Computed values

VMnFeGa (space group P4_222, #93) by SevenNet-0 (machine-learned potential) → cell volume (16 atoms) 190.5 Å³
CsNaS3 (space group Cmc2_1, #36) by r2SCAN+rVV10 → volume of the unit cell (Z = 4) 614.4 Å³, volume per atom 30.72 Å³